First-principles data

ZrPd6Zn (space group P4/mmm); DFT (r2SCAN); optical reflectivity R at 450 nm: 56 %; optical reflectivity R at 550 nm: 62 %; optical reflectivity R at 633 nm: 59 %; optical reflectivity R at 650 nm: 58 %
orthorhombic CoFeTa4O12 (space group No. 65), at 300 kelvin; r²SCAN+U; a-axis lattice thermal conductivity of a single 100 nm grain: 4.7 W/mK; κL along b in a single 100 nm grain: 4.6 W/mK; lattice contribution to the thermal conductivity along c within one grain of size 100 nm: 3.7 W/mK
monoclinic FeCo2Ge4 (space group No. 12); DFT (r2SCAN); slope of ln(magnetic moment) vs. ln(volume): 2.45; bulk modulus: 125 GPa
CsAuBr2Cl (space group I4/mmm); r²SCAN+rVV10; mh* (ab plane): 0.12 m_0; hole effective mass along the c axis: 1.2 m_0
cubic K2URuO6 (space group No. 225); DFT (r2SCAN); ħω_p: 1.42 eV; Fermi velocity vF (rms): 2.01 ×10⁵ m/s; product of resistivity and mean free path: 54.3 ×10⁻¹⁶ Ω m²
cubic Li2S(110) on a tetragonal InGaP2(112) [zincblende (110)] substrate; r²SCAN+rVV10; work of separation W_sep: 1.22 J/m^2; closest atomic contact across the interface: 2.45 Å; dipole-induced potential shift at the interface: -1.24 eV
Sr5PtAg (space group P21/m); DFT (r2SCAN); electronic DOS at the Fermi energy: 0.71 per eV per atom
Ca6Si2NF (space group Fm-3m), holes; HSE06 + SOC; thermoelectric power (TEP) at 900 K with doping of 1e+18 per cubic centimetre: 328 μV K⁻¹; thermoelectric power (TEP) at 900 K with doping of 1e+19 per cubic centimetre: 386 μV K⁻¹; thermoelectric power (TEP) at 900 K with doping of 1e+20 per cubic centimetre: 205 μV K⁻¹; thermoelectric power (TEP) at 900 K with doping of 1e+21 per cubic centimetre: 79 μV K⁻¹
monoclinic BaSr3Ag (space group No. 11); DFT (r2SCAN); ⟨V_Bader⟩(Ba): 49.5 Å^3; ⟨V_Bader⟩(Sr): 44.6 Å^3; ⟨V_Bader⟩(Ag): 63.6 Å^3
tetragonal ScSb2O4Cl (space group No. 123); DFT-PBEsol; volume: 14.3 A^3/atom
KTi3Bi5 (space group P6/mmm); r²SCAN+rVV10; DOS at the Fermi level (SOC included): 0.58 per eV per atom
orthorhombic C2H4N3O4PZn (space group No. 29); r²SCAN+rVV10; energy above the hull (EAH): 133 meV per atom; cohesive energy: 4.66 eV atom⁻¹; ρ_calc: 2.45 g cm⁻³
monoclinic ScPu2Cl6 (space group No. 12); r²SCAN+rVV10; monolayer work function: 4.04 eV; monolayer total magnetic moment: 13 μB per formula unit; layer thickness between outermost atomic planes: 4.04 Å; strain ε of the layer when freed from the bulk: 0.0 %; basal spacing of the crystal: 6.34 Å; shortest interlayer contact: 3.56 Å
trigonal SrLa5Ga5HfO18 (space group No. 143); DFT (r2SCAN); E_f: -3.06 eV atom⁻¹
CeAuAl (space group Pnma); DFT (r2SCAN); Au–Al nearest-neighbor distance: 2.67 Å; Ce–Au nearest-neighbor distance: 3.11 Å
hexagonal NiFeTe3 (space group No. 188); DFT (r2SCAN); electric field gradient Vzz at Ni: -1.33 ×10²¹ V/m²; quadrupole asymmetry parameter for nickel: 0.10; Ni NQCC (absolute value): 5.22 MHz; Ni NQR frequency ν_NQR (highest line): 2.61 MHz; electric field gradient Vzz at Fe: 2.43 ×10²¹ V/m²; quadrupole asymmetry parameter for iron: 0.87